DFT results

Cs₂SiTe₃ in C2/m by r²SCAN => volume of the unit cell (24 atoms) 1107 Å³
Bi₇TaO₁₆ in P1̄ by r²SCAN => volume of the unit cell (24 atoms) 340.3 Å³, volume per atom 14.18 Å³